DFT results

GGA-PBE run on MgOsGa2 (space group P42/mnm, No. 136) finished: total magnetic moment = 0.00 μB/formula unit
r²SCAN+rVV10 run on Rb2FeSe3 (space group Cmcm, No. 63) finished: magnetic moment = 0.00 μB/formula unit
r²SCAN+rVV10 run on Al5As3Se3 (space group Pmc21, No. 26) finished: magnetic moment = 0.00 μB/formula unit
LDA run on CoPtNiAl (space group R3m, No. 160) (remark: another spin order may be lower) finished: total spin moment per formula unit = 1.43 μB
r²SCAN run on HfZrCN (space group R3m) finished: net magnetic moment = 0.00 μB per formula unit
r²SCAN run on K2Pu2F7 (space group Cmmm, No. 65) finished: net magnetic moment = 10.99 μB/formula unit
r²SCAN+SOC run on FeRuIr6 (space group Cmmm, No. 65) (remark: not the ground state) finished: magnetic moment = 3.63 μB per formula unit
r²SCAN run on AgBiTi2O6 (space group Cm) finished: magnetic moment = 0.00 μB per formula unit
r²SCAN run on Cd2Mn3O8 (space group R-3m, No. 166) (remark: the magnetic order is undecided) finished: magnetic moment = 0.00 μB per formula unit
AM05 run on PtNi2 (space group P-3m1) (remark: another spin order may be lower) finished: magnetic moment = 1.69 μB per formula unit
r²SCAN run on KAgBi2S4 (space group R-3m, No. 166) finished: net magnetisation per formula unit = 0.00 μB
r²SCAN run on Cu3Rh2PtNi2 (space group Cm, No. 8) (remark: another spin order may be lower) finished: magnetic moment = 2.86 μB per formula unit
r²SCAN run on MnFe2Co (space group P-6m2, No. 187) (remark: another spin order may be lower) finished: total spin moment = 10.63 μB per formula unit
HSE run on Sr2TmNbO6 (space group Imm2, No. 44) (remark: 4f moments left out) finished: total spin moment per formula unit = 0.00 μB
r²SCAN run on MnPt5Fe2 (space group I4/mmm, No. 139) (remark: not the ground state) finished: magnetic moment per formula unit = 12.64 μB
r²SCAN+rVV10 run on CsTl3U2Te6 (space group C2/m, No. 12) finished: net magnetic moment = 0.00 μB per formula unit
r²SCAN+U run on NaMn2FeO6 (space group C2/m) (remark: the magnetic order is undecided) finished: total magnetic moment per formula unit = 1.0 μB
PBEsol+SOC run on HfCoPt2 (space group P4/mmm, No. 123) (remark: other calculations of this phase find no net moment) finished: net moment per formula unit = 0.83 μB
r²SCAN+D3(BJ) run on Rb2LiMoF6 (space group Fm-3m, No. 225) (remark: other calculations of this phase find no net moment) finished: magnetic moment = 3.0 μB/formula unit
HSE run on Ba3Mo2O7 (space group I4/mmm, No. 139) finished: total spin moment = 0.00 μB per formula unit
WC run on double perovskite Ba2MnWO6 (space group Fm-3m, No. 225) (remark: not the ground state) finished: net magnetic moment = 5.0 μB/formula unit
GGA-PBE run on ScNi2Si5 (space group Cmmm, No. 65) finished: total magnetic moment = 0.00 μB/formula unit
r²SCAN run on LiTiAu2Sn2 (space group I-42d, No. 122) finished: net magnetic moment = 0.32 μB/formula unit
PBE0 run on ilmenite-type LiTaO3 (space group R-3, No. 148) finished: total spin moment per formula unit = 0.00 μB